First-principles data

Compound; Space group; Theory; R(450 nm) [%]; R(550 nm) [%]; R(633 nm) [%]; R(650 nm) [%]
Sc4AuAsTe2; P2/m; DFT (r2SCAN); 37; 34; 33; 32
tetragonal Sc2Al2Ge2C; I4/mmm, no. 139; DFT (r2SCAN); 47; 51; 54; 54
orthorhombic NbNiTe5; Cmcm, no. 63; r2SCAN+rVV10; 41; 45; 48; 48
trigonal HfTeS; P3m1, no. 156; r2SCAN+rVV10; 27; 46; 54; 54
rhombohedral YScAs2; R-3m, no. 166; DFT (r2SCAN); 38; 39; 40; 40
Sr2GaAl2; C2/m; DFT (r2SCAN); 44; 44; 50; 51
tetragonal HfNbSi2P2; P4mm, no. 99; DFT (r2SCAN); 51; 46; 43; 42
Y6AuZn2; Immm; DFT (r2SCAN); 52; 57; 59; 60
tetragonal BaMg2Ge; P4/nmm, no. 129; DFT (r2SCAN); 52; 51; 47; 47
tetragonal Sc4Mg5Hf; P4/mmm, no. 123; DFT (r2SCAN); 60; 59; 56; 56
trigonal Sc2Ag4In3; P-3m1, no. 164; DFT (r2SCAN); 52; 56; 56; 57
hexagonal Mg2Ni3Zn; P63/mmc, no. 194; DFT (r2SCAN); 43; 61; 69; 69
SrAu2Sn2; I4/mmm; DFT (r2SCAN); 58; 56; 48; 47
trigonal Sc4Rh2Pd3; P-3m1, no. 164; DFT (r2SCAN); 37; 47; 52; 54
orthorhombic SrNiZn2; Cmcm, no. 63; DFT (r2SCAN); 52; 59; 60; 60
monoclinic CdPdBr5; C2/c, no. 15; r2SCAN+rVV10; 19; 29; 34; 34
tetragonal ScPd4Ag3; I4/mmm, no. 139; DFT (r2SCAN); 57; 58; 59; 60
monoclinic Ag5Au4Al2; P2/m, no. 10; DFT (r2SCAN); 64; 70; 72; 72
Cu3Ge; I4/mmm; DFT (r2SCAN); 59; 63; 76; 77
SrPdIn4; Cmcm; DFT (r2SCAN); 64; 69; 72; 73
CaPt2Ga2; I4/mmm; DFT (r2SCAN); 57; 59; 61; 63
triclinic RhNb3S6; P-1, no. 2; DFT (r2SCAN); 39; 38; 42; 43
orthorhombic Mg2NbIr2; Cmmm, no. 65; DFT (r2SCAN); 60; 60; 60; 60
Ca2Hg; Pnma; DFT (r2SCAN); 68; 67; 67; 67